First-principles data

With HSE06, we obtain for BaNiF4 (space group Cmc2_1) an electronic permittivity of 2.39, a refractive index of 1.55, a birefringence of 0.040, a reflectance below the gap of 0.046 and an electronic polarisability of 6.61 Å³ per formula unit.

Calculations on NaSbF4 (space group P2_1/c) with r2SCAN and r2SCAN+rVV10 yield an electronic permittivity of 2.46, an ionic permittivity of 4.28, a refractive index of 1.57, a birefringence of 0.087, a reflectance below the gap of 0.049 and an electronic polarisability of 6.88 Å³ per formula unit.

With HSE06, we obtain for Ca3(AsO4)2 (space group R-3m) an electronic permittivity of 3.11, a refractive index of 1.76, a birefringence of 0.020, a reflectance below the gap of 0.076 and an electronic polarisability of 16.1 Å³ per formula unit.

With r2SCAN, we obtain for Y2OS2 (space group P2_1/c) an electronic permittivity of 5.72, an ionic permittivity of 10.9, a refractive index of 2.39, a birefringence of 0.082, a reflectance below the gap of 0.168 and an electronic polarisability of 14.1 Å³ per formula unit.